Simulation summary

formula & space group & case & method & calculated band gap [eV] & observed \\
\hline
Ca$_{2}$Y$_{2}$Mn$_{2}$O$_{9}$ & P321, #150 & - & HSE06 & 3.99 & - \\
La$_{2}$YO$_{3}$ & P$\bar{3}$m1, #164 & -2.4% biaxial strain in the (0001) plane & rSCAN & 0.00 & - \\
InGa$_{4}$AsSb$_{4}$ & Imm2, #44 & (100)-oriented surface, 4.3 Å film & HISS+SOC & 1.82 & - \\
ScS4 & P4/mcc & - & HSE06 & 0.00 & - \\
InV$_{2}$O$_{6}$ & C2, #5 & - & HSE06 & 1.97 & - \\
PbZrSiO$_{5}$ & C2/c, #15 & - & r2SCAN & 3.91 & - \\
Hf2SbTe2 & P21/m & - & HSE06 & 0.00 & - \\
C$_{11}$H$_{10}$N$_{4}$ & P$\bar{1}$, #2 & - & HSE06 & 3.75 & - \\
La$_{2}$(SO$_{4}$)(SeO$_{3}$)$_{2}$ & C2/c, #15 & - & HSE06 & 5.53 & - \\
Fe$_{9}$O$_{10}$ & P$\bar{1}$, #2 & - & r2SCAN+U & 1.17 & - \\
Hg4MnTe5 & I-4 & - & HSE06 & 0.69 & - \\
C10H11NO2S & P-1 & - & HSE06 & 3.40 & - \\
Co$_{4}$Ni$_{3}$Pt$_{3}$Cu$_{2}$ & I4/mmm, #139 & - & WC & 0.00 & - \\
Zn$_{2}$TiSnO$_{6}$ & R3, #146 & - & HSE06 & 4.50 & - \\
InGaCl4 & Pnma & - & r2SCAN+rVV10 & 3.78 & - \\
Ni3SnN & Pm-3m & - & HSE06 & 0.00 & - \\
Ba$_{2}$AgTeO$_{6}$ & I4/m, #87 & - & HSE06 & 1.52 & - \\
B2 CoAl & Pm-3m & +4.5% shear strain between [001] and [110] & LDA & 0.00 & unstrained CoAl (Pm-3m): band gap 0 eV (metallic, no gap) \\
C14H14Br2N6O & P-1 & - & HSE06 & 3.79 & - \\
BaMgAuZn2 & Imm2 & - & r2SCAN & 0.00 & - \\
W$_{2}$Mo$_{2}$NbCrC$_{6}$ & Cm, #8 & -3.6% biaxial strain in the (001) plane, other dimensions held & r2SCAN & 0.00 & - \\
InAl$_{3}$Sb$_{4}$ & R3m, #160 & (11$\bar{2}$0)-oriented surface, 6.6 Å film & PBEsol & 0.00 & - \\
AlGe$_{2}$P & Pmm2, #25 & - & HSE06 & 0.73 & - \\
RuCo3Ni3 & R3m & - & r2SCAN+rVV10 & 0.00 & - \\